With LAK, we obtain for intermetallic Zr₂WMoAl₁₂ (Pmmm) (remark: doubtful: it includes the strain energy of another functional's geometry) a formation energy of -0.4 eV per atom. Calculations on CuIO₂Sr₂ (Pmmn) with r²SCAN+rVV10 yield a formation energy of -2.1 eV per atom. With r2SCAN meta-GGA, we obtain for As₂Ga₂GeLi₄ (I-4m2) a formation energy of -0.6 eV per atom. With HSE06+D3, we obtain for PRbS₂ (Imma) a formation energy of -0.8 eV per atom. Calculations on sodium tantalum phosphide (NaTaP₂) (R-3m) with BLYP (remark: doubtful: it includes the strain energy of another functional's geometry) yield a formation energy of -0.6 eV per atom. With r²SCAN+rVV10, we obtain for intermetallic PtZnSn (F-43m) a formation energy of -0.5 eV per atom. With r2SCAN meta-GGA, we obtain for intermetallic BaSc₂Cu₇ (R-3m) a formation energy of -0.1 eV per atom. Calculations on C₂SiW (R3m) with r2SCAN meta-GGA yield a formation energy of 0.2 eV per atom.